Simulation summary

Within r2SCAN meta-GGA, SrAuZnGa2 (space group I-4m2) is found to have a shortest Ga–Ga bond length of 2.58 angstrom, a first-neighbor distance r(Au–Ga) of 2.60 angstrom, a first-neighbor distance r(Zn–Ga) of 2.60 angstrom and a first-neighbor distance r(Sr–Ga) of 3.39 angstrom. In4S4TeSe (space group Cm) was studied in HSE06+D3, where its theoretical energy gap equals 0.60 eV. Hf$_2$ZrInC (space group P4/mmm) was studied in r2SCAN meta-GGA, where its D(E$_F$) equals 0.46 per eV per atom. BaAg$_2$HfS$_4$ (space group I222) was studied in r²SCAN+rVV10 and r²SCAN, where its highest longitudinal piezoelectric constant e equals 0.19 C/m², its maximum d$_{33}$ over all directions equals 8.4 pC/N, its largest piezoelectric shear constant d equals 27.3 pC/N, its magnitude of d$_h$ equals 0.0 pC/N, its maximum longitudinal piezoelectric voltage coefficient equals 77.1 mV m/N and its maximum thickness-mode electromechanical coupling coefficient k_t² equals 0.5 %. Within r2SCAN meta-GGA, Li$_3$TcO$_4$ (space group Pmmn) is found to have a maximum spin moment within an atomic sphere of 0.89 μ_B. Within r²SCAN+rVV10, the (100) surface plane of NaCdSb (space group Pnma) (outermost layer Na, subsurface Cd) is found to have an outward relaxation of surface Na atoms relative to the slab center of -0.54 angstrom. Cs2In4O7 (space group P-31m) was studied in r²SCAN shifted to the HSE06 gap, where its refractive index at 589 nm (E ⊥ c) equals 2.04 and its refractive index for 589 nm light polarised parallel to the c-axis equals 2.00. Within PET-OMat-S (machine-learned potential), Hf$_2$CoAl$_4$ (space group Cm) is found to have a bulk modulus K of 103 GPa. Within r2SCAN meta-GGA, CaMg$_5$Ni$_2$ (space group Immm) is found to have a magnitude of e²qQ/h at the Ni site of 2.08 MHz and a highest-frequency Ni NQR line of 1.06 MHz. Within r2SCAN meta-GGA, Sr$_5$AgGa$_2$ (space group I4/mcm) is found to have a plasma frequency ω$_p$ of 1.93 eV, an rms band velocity at the Fermi level of 2.86 ×10⁵ m/s, an electrical resistivity times electron MFP of 41.2 ×10⁻¹⁶ Ω m², a lowest free-carrier plasma energy of 1.87 eV, a maximum Drude plasma frequency of 1.95 eV and a resistivity × MFP along the best axis of 40.5 ×10⁻¹⁶ Ω m². Within r2SCAN meta-GGA, La$_2$Pd$_2$Sn (space group P4/mbm) is found to have a formation energy from the elements of -0.95 eV/atom. Mg$_5$NiAg$_6$ (space group Immm) was studied in r2SCAN meta-GGA, where its principal component of the electric field gradient at the nickel site equals -0.44 ×10²¹ V/m², its EFG asymmetry parameter η at the Ni site equals 0.36, its magnitude of e²qQ/h at the Ni site equals 1.71 MHz and its highest-frequency Ni NQR line equals 0.874 MHz. Within SevenNet-l3i5 (machine-learned potential), LiTaO$_2$ (space group R3m) is found to have a C$_{44}$ of 6.08 GPa and a ν$_H$ of 0.394. Mg$_3$Pt$_2$In (space group Cmmm) was studied in r2SCAN meta-GGA, where its interband ε$_2$ at 3 eV equals 9.5 and its interband ε$_2$ at 5 eV equals 5.6. Within r2SCAN meta-GGA, ScAu2In (space group Fm-3m) is found to have a highest lattice vibrational frequency of 204 cm-1, a centroid of the phonon DOS of 103 cm-1, a θ$_D$ (from mean phonon frequency) of 198 K, a largest phonon band gap of 45 cm-1, a zero-point vibrational energy of 19.2 meV/atom and a constant-volume specific heat (Cv, 298 K) of 0.175 J/(g K). La$_2$Mg$_3$Ru$_2$ (space group C2/m) was studied in r2SCAN meta-GGA, where its V/N equals 23.6 Å³/atom. Sc$_8$PSe$_3$S$_3$ (space group R$\bar{3}$m) was studied in r2SCAN meta-GGA, where its stiffness matrix element C$_{11}$ equals 157 GPa, its stiffness matrix element C$_{12}$ equals 47.3 GPa, its stiffness matrix element C$_{13}$ equals 55.9 GPa, its stiffness matrix element C$_{33}$ equals 143 GPa, its stiffness matrix element C$_{44}$ equals 65.3 GPa and its stiffness matrix element C$_{14}$ equals -18.3 GPa. Cd$_2$NiMnO$_4$ (space group P2/c) was studied in r²SCAN+U, where its formation energy from the elements equals -1.42 eV/atom. Rh5Zn (space group Cmmm) was studied in r2SCAN meta-GGA, where its unscreened Drude plasma frequency ħω_p equals 4.86 eV, its minimum Drude plasma frequency over polarization directions equals 3.91 eV, its lowest plasmon frequency equals 22.20 eV, its negative of the ratio of the real to the imaginary part of the permittivity at 633 nm equals 0.80, its solar absorptance of an opaque sample equals 22 % and its visible light transmittance of a 10 nm film equals 12 %. Within r2SCAN meta-GGA, EuPdIn (space group Pnma) is found to have a magnitude of e²qQ/h at the Pd site of 145 MHz, a highest-frequency Pd NQR line of 41.6 MHz, a principal component of the electric field gradient at the indium site of -8.30 ×10²¹ V/m², an EFG asymmetry parameter η at the In site of 0.08, a magnitude of e²qQ/h at the In site of 155 MHz and a highest-frequency In NQR line of 25.8 MHz. BaZnMnTe$_3$ (space group Cmcm) was studied in r²SCAN+rVV10 (remark: without LO-TO splitting), where its highest phonon wavenumber at q = 0 (without LO–TO splitting) equals 190 cm-1. CoRhF6 (space group C2) was studied in r²SCAN+U, where its E$_{hull}$ equals 10 meV/atom and its mass per unit volume equals 4.87 g/cc. Within r²SCAN+rVV10, HgCd$_4$S$_5$ (space group R3m) is found to have a ∂E$_g$/∂p of 29.1 meV/GPa, a theoretical band-gap deformation potential dE_g/d ln V of -1.83 eV, a theoretical direct-gap volume deformation potential a$_V$ of -1.83 eV and a bulk modulus of 62.9 GPa. Within r2SCAN meta-GGA, BaSr2Zn6 (space group P6/mmm) is found to have a plasma frequency ω$_p$ of 4.95 eV, an rms band velocity at the Fermi level of 5.93 ×10⁵ m/s, an electrical resistivity times electron MFP of 13.2 ×10⁻¹⁶ Ω m², a lowest free-carrier plasma energy of 4.76 eV, a maximum Drude plasma frequency of 5.05 eV and a resistivity × MFP along the best axis of 12.4 ×10⁻¹⁶ Ω m². Sc$_3$Ag$_2$In$_4$ (space group C2/m) was studied in r2SCAN meta-GGA, where its net magnetic moment μ equals 0.15 Bohr magnetons per atom. Within r²SCANh, CaMo$_2$O$_4$ (space group I4$_1$/amd) (+3.6% uniaxial deformation along [100], cell otherwise fixed) is found to have a net magnetic moment μ of 0.00 Bohr magnetons per atom. Within r²SCAN+U, Cs$_2$CoPd$_3$F$_{12}$ (space group P$\bar{1}$) is found to have a magnitude of e²qQ/h at the Co site of 86.4 MHz and a highest-frequency Co NQR line of 17.5 MHz. Within r²SCAN+rVV10 with dielectric-dependent hybrid r²SCAN band edges, the InP(110) (F$\bar{4}$3m)/AlInAs$_2$(100) (P$\bar{4}$m2) [zincblende (110)] heterojunction, coincidence cell 3 (remark: this method missed its lab check) is found to have a valence band step from AlInAs$_2$ to InP of -0.21 eV and a conduction band step from AlInAs$_2$ to InP of -0.27 eV. Within r²SCAN+rVV10, Ca$_3$Te$_2$Se (space group P$\bar{3}$m1) is found to have a principal component of the electric field gradient at the tellurium site of 2.97 ×10²¹ V/m², an EFG asymmetry parameter η at the Te site of 0.00, a principal component of the electric field gradient at the selenium site of -3.44 ×10²¹ V/m² and an EFG asymmetry parameter η at the Se site of 0.00. Within r²SCAN+U, Sr$_{16}$Fe$_{16}$O$_{43}$ (space group P$\bar{1}$) is found to have a formation energy from the elements of -2.31 eV/atom. Within HSE06 hybrid DFT, Nb$_5$W (space group C2/m) is found to have a wavenumber of the lowest-lying optical phonon at the Brillouin zone centre (negative if imaginary) of 107.1 cm-1. Within r²SCAN+rVV10, WS$_2$ monolayer/Ru(10$\bar{1}$0) is found to have a rigid work of separation of 1.644 J/m^2, an interlayer distance of 2.231 angstrom, a contact work function of 4.829 eV and a change in vacuum level upon adsorption of the 2D material of -0.143 eV.